* orthorhombic Hg₃MgSeTe₃ (Pmm2): PET-MAD-S 1.6+D3(BJ) (machine-learned potential) cell volume V 263.8 Å³, number of formula units Z 1
* CsCl-type cobalt aluminide: MACE-MPA-0 (machine-learned potential) cell volume V 23.16 Å³, number of atoms in the cell 2
* cubic Ta₃Sb (Pm3̄n): r²SCAN cell volume V (8 atoms) 146.3 Å³, volume per atom 18.29 Å³
* tetragonal Rb₂ScAlF₄Cl₄ (I4/mmm): LDA cell volume V (Z = 2) 477.8 Å³, volume per atom 19.91 Å³
* monoclinic In₂GaAlAs₄ (Cm): r²SCAN cell volume V (16 atoms) 407.7 Å³
* tetragonal molybdenum(III) oxide (P4/mbm): r²SCAN cell volume V 267.6 Å³, number of formula units Z 4
* cubic Ca₄Rh₆TlP₆ (Im3̄m): r²SCAN cell volume V (Z = 2) 594.7 Å³
* rhombohedral Zn₃In₂Te₆ (R3): r²SCAN cell volume V (hexagonal axes) 1065 Å³, number of formula units Z 3
* tetragonal Hf₂Co₃NiSi₄ (P4̄m2): PBEsol cell volume V 130.4 Å³, number of formula units Z 1
* monoclinic PtCr₂O₈ (C2/m): r2SCAN+rVV10 cell volume V 275.9 Å³, number of atoms in the cell 22, volume per atom 12.54 Å³
* AlAsO3 (Pnma): r²SCAN cell volume V 197.2 Å³, number of formula units Z 4, volume per atom 9.860 Å³
* rhombohedral PrMn₃B₄O₁₂ (R32): PBE+U cell volume V (hexagonal axes) 644.4 Å³, number of formula units Z 3, volume per atom 10.74 Å³
* triclinic CaNb₂S₆ (P1): r²SCAN cell volume V 393.1 Å³, number of atoms in the cell 18
* orthorhombic SrPb₂Te₃ (Immm): PET-OMat-S (machine-learned potential) cell volume V 436.6 Å³, number of formula units Z 2
* tetragonal scandium tantalate (I4₁/a): r2SCANh cell volume V 566.4 Å³, number of formula units Z 8
* hexagonal barium zirconium silicate (P6̄c2): r²SCAN cell volume V 401.0 Å³, number of formula units Z 2
* cubic YSc₃Al₄ (Im3̄m): HSE06 cell volume V 323.1 Å³, number of atoms in the cell 16
* β-Pd3Mg (Pm-3m): PET-OMAD-S (machine-learned potential) cell volume V (4 atoms) 59.58 Å³
* tetragonal uranium tetraboride (P4/mbm): PET-OMATPES (a learned potential that was trained on r2SCAN), at its own relaxed structure and not DFT's cell volume V (20 atoms) 199.8 Å³, volume per atom 9.990 Å³
* B2 ZrRu (Pm3̄m): PBE cell volume V 34.88 Å³, number of formula units Z 1, volume per atom 17.44 Å³
* monoclinic La₄PtAsS₂ (P2/m): r2SCAN+rVV10 cell volume V (8 atoms) 215.8 Å³
* ScNiCr2O6 (R3): r²SCAN (remark: not the ground state) cell volume V (hexagonal axes) 300.7 Å³, number of formula units Z 3
* SrCaTi2O6 (I-42m): r²SCAN cell volume V (20 atoms) 231.0 Å³, volume per atom 11.55 Å³
* tetragonal manganese niobate (P4₂/mnm): CHGNet 0.3.0 (machine-learned potential) cell volume V (18 atoms) 221.5 Å³